Simulation summary

Crystal; Space group; System; Theory; Result
FeScF6; R-3; at a temperature of 300 K; r2SCAN+U; "κ_ph ∥ a 4.0 W/(m·K); b-axis lattice thermal conductivity 4.0 W/(m·K); κ_ph ∥ c 5.5 W/(m·K)"
BaMg5Si3; Cmcm; at 600 K; r2SCAN; "lattice thermal conductivity 1.1 W/(m·K); κ_lat without phonon-isotope scattering 1.1 W/(m·K); lattice thermal conductivity at a grain size of 100 nm 1.0 W/(m·K); thermal diffusivity due to phonons 0.62 mm²/s; constant-volume heat capacity 1.75 MJ/(m³ K); anharmonic phonon linewidth as a percentage of phonon frequency (weighted by heat capacity) 7.3"
indium sesquiselenide; R-3c; at a temperature of 600 K; r2SCAN+rVV10; "κ_ph ∥ a 1.1 W/(m·K); b-axis lattice thermal conductivity 1.1 W/(m·K); κ_ph ∥ c 1.2 W/(m·K)"
wurtzite-stannite Ag2ZnGeS4; -; at a temperature of 300 K; r2SCAN; "lattice thermal conductivity 1.2 W/(m·K); κ_lat without phonon-isotope scattering 1.2 W/(m·K); lattice thermal conductivity at a grain size of 100 nm 0.86 W/(m·K); thermal diffusivity due to phonons 0.70 mm²/s; constant-volume heat capacity 1.76 MJ/(m³ K); anharmonic phonon linewidth as a percentage of phonon frequency (weighted by heat capacity) 3.8"
CdCo2F6; P-31m; at a temperature of 300 K; r2SCAN+U; "lattice thermal conductivity 5.1 W/(m·K); κ_lat without phonon-isotope scattering 5.1 W/(m·K); lattice thermal conductivity at a grain size of 100 nm 3.7 W/(m·K); thermal diffusivity due to phonons 1.8 mm²/s; constant-volume heat capacity 2.81 MJ/(m³ K); anharmonic phonon linewidth as a percentage of phonon frequency (weighted by heat capacity) 2.7"
BaIn2P2; P63/mmc; at a temperature of 300 K; r2SCAN+rVV10; "lattice thermal conductivity 7.5 W/(m·K); κ_lat without phonon-isotope scattering 7.5 W/(m·K); lattice thermal conductivity at a grain size of 100 nm 4.0 W/(m·K); thermal diffusivity due to phonons 5.3 mm²/s; constant-volume heat capacity 1.40 MJ/(m³ K); anharmonic phonon linewidth as a percentage of phonon frequency (weighted by heat capacity) 1.2"
MgZn2TeO6; C2/c; at a temperature of 600 K; r2SCAN; "lattice thermal conductivity 2.1 W/(m·K); κ_lat without phonon-isotope scattering 2.1 W/(m·K); lattice thermal conductivity at a grain size of 100 nm 1.8 W/(m·K); thermal diffusivity due to phonons 0.70 mm²/s; constant-volume heat capacity 3.04 MJ/(m³ K); anharmonic phonon linewidth as a percentage of phonon frequency (weighted by heat capacity) 5.8"
Cu2MgSiTe3S; Cm; at a temperature of 300 K; r2SCAN+rVV10; "lattice thermal conductivity 4.7 W/(m·K); κ_lat without phonon-isotope scattering 4.7 W/(m·K); lattice thermal conductivity at a grain size of 100 nm 2.3 W/(m·K); thermal diffusivity due to phonons 3.0 mm²/s; constant-volume heat capacity 1.54 MJ/(m³ K); anharmonic phonon linewidth as a percentage of phonon frequency (weighted by heat capacity) 2.0"
hexagonal yttrium oxide sulfide; P-3m1; at a temperature of 600 K; r2SCAN; "lattice thermal conductivity 7.4 W/(m·K); κ_lat without phonon-isotope scattering 7.4 W/(m·K); lattice thermal conductivity at a grain size of 100 nm 5.1 W/(m·K); thermal diffusivity due to phonons 3.1 mm²/s; constant-volume heat capacity 2.40 MJ/(m³ K); anharmonic phonon linewidth as a percentage of phonon frequency (weighted by heat capacity) 2.5"
BaSrMgSb2; Cmc21; at a temperature of 600 K; r2SCAN+rVV10; "κ_ph ∥ a 1.3 W/(m·K); b-axis lattice thermal conductivity 0.77 W/(m·K); κ_ph ∥ c 0.88 W/(m·K)"
Tb2Ti2O5S2; I4/mmm; at a temperature of 600 K; r2SCAN; "κ_ph ∥ a 4.4 W/(m·K); b-axis lattice thermal conductivity 4.4 W/(m·K); κ_ph ∥ c 2.0 W/(m·K)"
Au3SbS3; R3c; at a temperature of 600 K; r2SCAN; "κ_ph ∥ a 0.45 W/(m·K); b-axis lattice thermal conductivity 0.45 W/(m·K); κ_ph ∥ c 0.64 W/(m·K)"
Cd4BeSe5; I-4; at 300 K; r2SCAN+rVV10; "lattice thermal conductivity 3.9 W/(m·K); κ_lat without phonon-isotope scattering 4.0 W/(m·K); lattice thermal conductivity at a grain size of 100 nm 1.7 W/(m·K); thermal diffusivity due to phonons 2.6 mm²/s; constant-volume heat capacity 1.51 MJ/(m³ K); anharmonic phonon linewidth as a percentage of phonon frequency (weighted by heat capacity) 1.4"
BaAl2SiS6; P1; at a temperature of 600 K; r2SCAN; "lattice thermal conductivity 0.75 W/(m·K); κ_lat without phonon-isotope scattering 0.76 W/(m·K); lattice thermal conductivity at a grain size of 100 nm 0.69 W/(m·K); thermal diffusivity due to phonons 0.44 mm²/s; constant-volume heat capacity 1.71 MJ/(m³ K); anharmonic phonon linewidth as a percentage of phonon frequency (weighted by heat capacity) 4.9"
ThRu4P12; Im-3; at 600 K; r2SCAN; "lattice thermal conductivity 5.5 W/(m·K); κ_lat without phonon-isotope scattering 5.7 W/(m·K); lattice thermal conductivity at a grain size of 100 nm 4.6 W/(m·K); thermal diffusivity due to phonons 2.2 mm²/s; constant-volume heat capacity 2.56 MJ/(m³ K); anharmonic phonon linewidth as a percentage of phonon frequency (weighted by heat capacity) 0.87"
beta-HfB2O5; -; at a temperature of 600 K; r2SCAN; "κ_ph ∥ a 6.3 W/(m·K); b-axis lattice thermal conductivity 6.1 W/(m·K); κ_ph ∥ c 6.9 W/(m·K)"